Calculated properties

Task: estimate the r2SCAN+rVV10 result for SrRuSb₂ (P4/nmm, #129).
Answer: energy above hull 79 meV/atom, cohesive energy 4.18 eV/atom, states at Fermi level 0.39 per eV per atom, unenhanced Sommerfeld coefficient 3.72 mJ/(mol K²), density 6.85 g/cm³ and formation energy with spin-orbit coupling -0.618 eV/atom

Task: estimate the r2SCAN result for Cu₂MnCr₃Se₈ (R-3m, #166).
Answer: energy above hull 0.0 meV/atom, cohesive energy 3.68 eV/atom, states at Fermi level 0.30 per eV per atom, unenhanced Sommerfeld coefficient 9.8 mJ/(mol K²) and density 5.75 g/cm³